Ba3CaCo2O6 (space group #8) by PBE+U → total magnetic moment 0.00 μB/formula unit
CaCdSi2P4 (space group #82) by r2SCAN+rVV10 → total magnetic moment 0.00 μB/formula unit